We ran rev-vdW-DF2 on Mo1 Re1 S3 Se1 (space group #25) and found that its conventional cell volume is 218.5 Å³ and its number of atoms in the cell is 12.
We ran PET-OMat-S (machine-learned potential) on BeCu2SnTe4 (space group I-42m) and found that its volume of the conventional unit cell (Z = 2) is 440.2 Å³.
We ran DFT (r2SCAN) on LaAl3Si4 (space group P-4m2) and found that its cell volume is 152.2 Å³, its number of formula units Z is 1 and its volume per atom is 19.03 Å³.
We ran BEEF-vdW on Be2 P2 Ra1 (space group #139) and found that its volume of the conventional unit cell is 189.0 Å³ and its number of atoms in the cell is 10.
We ran DFT (r2SCAN) on aluminium(II) oxide (space group #194) and found that its unit cell volume is 98.88 Å³, its number of formula units Z is 4 and its volume per atom is 12.36 Å³.
We ran optB86b-vdW on HgP2 (space group P63/mmc) and found that its unit cell volume (6 atoms) is 136.0 Å³.
We ran HISS on As1 Mo3 (space group #223) and found that its cell volume V (Z = 2) is 116.6 Å³.
When Be4 H2 O9 Si2 (space group #36) is calculated with RPBE, the volume of the conventional unit cell (68 atoms) is 651.4 Å³.
We ran DFT (r2SCAN) on Cs2LiVS4 (space group Fddd) and found that its unit-cell volume (64 atoms) is 2000 Å³.
We ran DFT (r2SCAN) on Re1 Ta2 W1 (space group #225) and found that its unit cell volume (Z = 4) is 263.5 Å³.
We ran mBEEF on gallium bismide (space group #10) and found that its cell volume V (2 atoms) is 50.56 Å³.
When Ca1 N8 Na3 Ta4 (space group #166) is calculated with DFT (r2SCAN), the volume of the unit cell (hexagonal axes, Z = 3) is 569.6 Å³.
We ran r²SCANh on Ni2 O12 Th7 (space group #164) and found that its conventional cell volume is 635.5 Å³ and its number of atoms in the cell is 42.
We ran DFT (r2SCAN) on KTiTaO5 (space group P21/m) and found that its conventional cell volume is 243.2 Å³, its number of formula units Z is 2 and its volume per atom is 15.20 Å³.
We ran hybrid DFT (HSE06) on magnesium monoxide (space group #225) and found that its volume of the conventional unit cell is 74.04 Å³ and its number of atoms in the cell is 8.
When Cu1 In3 Ir2 Mg3 (space group #189) is calculated with r²SCAN+D3(BJ)-ATM, the cell volume V (9 atoms) is 157.2 Å³.